Calculated properties

Within r²SCAN, Pd2SnS3 (space group P-3m1) is found to have a Pd 4d orbital occupancy per atom of 8.9, a barycentre of the filled part of the Pd 4d band referenced to the Fermi energy of -3.71 eV, a Sn 5s orbital occupancy per atom of 1.7, a barycentre of the filled part of the Sn 5s band referenced to the Fermi energy of -6.68 eV, a Sn 5p orbital occupancy per atom of 1.9 and a S 3p orbital occupancy per atom of 4.5.
Within HSE, K2MnCl2F4 (space group I4/mmm, no. 139) is found to have a largest magnitude of the magnetisation integrated over one Mn-centred atomic sphere of 2.62 μB.
Within HISS, CsClF6 (space group R-3m) (+2% uniaxial strain along [11-20]) is found to have a calculated band gap of 5.19 eV.
YAlSe3 (space group Pnma, no. 62) was studied in HSE, where its calculated minimum direct energy gap equals 1.48 eV and its calculated band-gap energy (incl. SOC) equals 1.30 eV.
LaYInGa (space group P4mm) was studied in GGA-PBEsol, where its c13 equals 54.27 GPa, its c33 equals 79.92 GPa, its c44 equals 46.08 GPa, its unscreened plasma energy averaged over polarisation directions equals 3.514 eV, its basal-plane Drude plasma energy ħω_p equals 3.713 eV and its Drude plasma frequency for light polarized along c equals 3.078 eV.
Within r²SCAN, FeIrCuZn (space group I-4m2) is found to have a minimum Fe–Cu interatomic distance of 2.57 Å, a minimum Fe–Ir interatomic distance of 2.57 Å and a minimum Ir–Zn interatomic distance of 2.57 Å.
Within r²SCAN, a (110) slab of Fe2Al (space group I4_1/amd, no. 141) (6.3 Å thick layer) is found to have a surface energy of 2.29 J/m².
Within DFT-LDA, PbGe3 (space group R-3m) is found to have a lowest ω_opt(Γ) (< 0 if imaginary) of 29.15 cm⁻¹.